[r²SCAN+rVV10] a-SiAlOxNy (Si:Al = 53:47, O:N = 63:37) (remark: a learned potential made the glass; this method failed its lab check; its conductivities tend to be low): kAF (T = 300 K) = 1.26 W/(m·K), thermal diffusivity D at T = 300 K = 0.579 mm²/s
[r²SCAN+rVV10] amorphous Si79Al11Zn10 oxide (remark: a learned potential made the glass; the cells have voids; this method failed its lab check; its conductivities tend to be low): kAF (T = 300 K) = 0.858 W/(m·K), thermal diffusivity D at T = 300 K = 0.489 mm²/s
[r²SCAN+rVV10] amorphous Sb16Te84 (remark: a learned potential made the glass; this method failed its lab check; its conductivities tend to be low): kAF (T = 300 K) = 0.154 W/(m·K), thermal diffusivity D at T = 300 K = 0.137 mm²/s
[r²SCAN+rVV10] a-Sb0.11Te0.89 (remark: a learned potential made the glass; this method failed its lab check; its conductivities tend to be low): kAF (T = 300 K) = 0.160 W/(m·K), thermal diffusivity D at T = 300 K = 0.141 mm²/s
[r²SCAN+rVV10] amorphous Si44H30C19O7 at 2.209 g/cm³ (remark: a learned potential made the glass; this method failed its lab check; its conductivities tend to be low): kAF (T = 300 K) = 0.618 W/(m·K), thermal diffusivity D at T = 300 K = 0.331 mm²/s
[r²SCAN+rVV10] amorphous Ti48Al40Hf12 oxide (remark: a learned potential made the glass; this method failed its lab check; its conductivities tend to be low): kAF (T = 300 K) = 1.15 W/(m·K), thermal diffusivity D at T = 300 K = 0.449 mm²/s
[r²SCAN+rVV10] a-Sb0.59Te0.23Se0.18 (remark: a learned potential made the glass; this method failed its lab check; its conductivities tend to be low): kAF (T = 300 K) = 0.164 W/(m·K), thermal diffusivity D at T = 300 K = 0.132 mm²/s
[r²SCAN+rVV10] a-As0.24Te0.08Se0.68 (remark: a learned potential made the glass; this method failed its lab check; its conductivities tend to be low): kAF (T = 300 K) = 0.145 W/(m·K), thermal diffusivity D at T = 300 K = 0.111 mm²/s
[r²SCAN+rVV10] a-Si0.51Ca0.31P0.18O1.78 (remark: a learned potential made the glass; this method failed its lab check; its conductivities tend to be low): kAF (T = 300 K) = 0.731 W/(m·K), thermal diffusivity D at T = 300 K = 0.388 mm²/s
[r²SCAN+rVV10] a-SiCaOxNy (Si:Ca = 88:12, O:N = 49:51) (remark: a learned potential made the glass; this method failed its lab check; its conductivities tend to be low): kAF (T = 300 K) = 1.04 W/(m·K), thermal diffusivity D at T = 300 K = 0.541 mm²/s
[r²SCAN+rVV10] a-AlSiYOxNy (Al:Si:Y = 40:30:30, O:N = 88:12) (remark: a learned potential made the glass; this method failed its lab check; its conductivities tend to be low): kAF (T = 300 K) = 0.902 W/(m·K), thermal diffusivity D at T = 300 K = 0.414 mm²/s
[r²SCAN+rVV10] a-Si0.45Al0.23Zn0.21Ba0.11O1.565 (remark: a learned potential made the glass; this method failed its lab check; its conductivities tend to be low): kAF (T = 300 K) = 0.701 W/(m·K), thermal diffusivity D at T = 300 K = 0.359 mm²/s
[r²SCAN+rVV10] a-Si0.61Mg0.28Al0.11O1.665 (remark: a learned potential made the glass; this method failed its lab check; its conductivities tend to be low): kAF (T = 300 K) = 0.991 W/(m·K), thermal diffusivity D at T = 300 K = 0.488 mm²/s
[r²SCAN+rVV10] a-Ta0.56W0.25Ge0.19O2.53 (remark: a learned potential made the glass; this method failed its lab check; its conductivities tend to be low): kAF (T = 300 K) = 0.573 W/(m·K), thermal diffusivity D at T = 300 K = 0.284 mm²/s
[r²SCAN+rVV10] a-Ta0.35Ti0.07Te0.58O2.175 (remark: a learned potential made the glass; this method failed its lab check; its conductivities tend to be low): kAF (T = 300 K) = 0.551 W/(m·K), thermal diffusivity D at T = 300 K = 0.262 mm²/s
[r²SCAN+rVV10] a-Ta0.55Al0.18Nb0.16Hf0.11O2.265 (remark: a learned potential made the glass; this method failed its lab check; its conductivities tend to be low): kAF (T = 300 K) = 0.693 W/(m·K), thermal diffusivity D at T = 300 K = 0.312 mm²/s
[r²SCAN+rVV10] amorphous Si75Na25 oxide (remark: a learned potential made the glass; this method failed its lab check; its conductivities tend to be low): kAF (T = 300 K) = 0.881 W/(m·K), thermal diffusivity D at T = 300 K = 0.471 mm²/s
[r²SCAN+rVV10] an amorphous solid of 5.0% Li2O, 95.0% GeO2 by moles (remark: a learned potential made the glass; the cells have voids; this method failed its lab check; its conductivities tend to be low): kAF (T = 300 K) = 0.573 W/(m·K), thermal diffusivity D at T = 300 K = 0.303 mm²/s
[r²SCAN+rVV10] a-Hf0.89Y0.11O1.945 (remark: a learned potential made the glass; this method failed its lab check; its conductivities tend to be low): kAF (T = 300 K) = 0.875 W/(m·K), thermal diffusivity D at T = 300 K = 0.339 mm²/s
[r²SCAN+rVV10] amorphous Zr58Hf27La15 oxide (remark: a learned potential made the glass; this method failed its lab check; its conductivities tend to be low): kAF (T = 300 K) = 0.902 W/(m·K), thermal diffusivity D at T = 300 K = 0.366 mm²/s